{"formula": "K2NiF4-type Sr2TiO4", "experiment": "density = 4.7 g/cm³", "xc": "r2SCAN+rVV10", "density ρ [g/cm³]": 5.06, "E_compound − E_competing phases [meV per atom]": -10, "E_coh [eV per atom]": 6.30}
{"formula": "K2Pd3Se4", "sg": "Fmmm", "case": "no spin", "xc": "r2SCAN+rVV10", "density ρ [g/cm³]": 5.27, "E_coh [eV per atom]": 3.66}